Formula & Functional & Remark & Result \\
\hline
WTeSe on MgAl2Se4 & r2SCAN+rVV10 with HSE06 band edges & this method failed a lab check: barrier for holes & valence band offset E$_v$(MgAl$_2$Se$_4$) − E$_v$(WTeSe) 0.0107 eV \\
MoTeS/CdI$_2$ heterobilayer & r2SCAN+rVV10 with HSE06 band edges & this method failed a lab check: barrier for holes & valence band offset E$_v$(CdI$_2$) − E$_v$(MoTeS) -0.452 eV \\
MoS2 on PbI2 & r2SCAN+rVV10 with HSE06 band edges & this method failed a lab check: barrier for holes & valence band offset E$_v$(PbI$_2$) − E$_v$(MoS$_2$) -0.559 eV \\
WSSe/ZnPS$_3$ heterobilayer & r2SCAN+rVV10 with HSE06 band edges & this method failed a lab check: barrier for holes & valence band offset E$_v$(ZnPS$_3$) − E$_v$(WSSe) -1.57 eV \\